Calculated properties

According to r2SCAN, Ac2ClF5 [Immm] has an E_g (r2SCAN, no SOC) of 6.64 eV.
According to r2SCAN, NbAlBa4O8 [Cmmm] has an E_g (r2SCAN, no SOC) of 3.12 eV.
According to r2SCAN, AgRbB2Cl8 [R-3] has an E_g (r2SCAN, no SOC) of 4.71 eV.
At the r2SCAN level, C16H12N2O2 [P21/c] shows an E_g (r2SCAN, no SOC) of 2.06 eV.
At the r2SCAN level, TaSr2O3N [Cmcm] shows an E_g (r2SCAN, no SOC) of 1.39 eV.
According to r2SCAN, CdTlIBr2 [P21/m] has an E_g (r2SCAN, no SOC) of 2.99 eV.
According to r2SCAN, MnLi5N4 [Pmmn] has an E_g (r2SCAN, no SOC) of 1.19 eV.
At the r2SCAN level, MgRbAsI6 [P312] shows an E_g (r2SCAN, no SOC) of 2.74 eV.
At the r2SCAN level, C2H6Ag2N12 [C2/c] shows an E_g (r2SCAN, no SOC) of 0.79 eV.
According to r2SCAN, C12H13N5O5 [P21] has an E_g (r2SCAN, no SOC) of 3.15 eV.
According to r2SCAN, CsSe2IO8 [C2/m] has an E_g (r2SCAN, no SOC) of 2.60 eV.
According to r2SCAN, CdRaOTe [P63mc] has an E_g (r2SCAN, no SOC) of 2.00 eV.